Computed values

| Formula | Symmetry | Method | Mean Bader charge (Na) [e] | Mean Bader charge (H) [e] | Mean Bader charge (C) [e] | Mean Bader charge (O) [e] |
|---|---|---|---|---|---|---|
| C9H7NaO7 | P-1 | r2SCAN+rVV10 | 0.90 | 0.41 | 0.56 | -1.26 |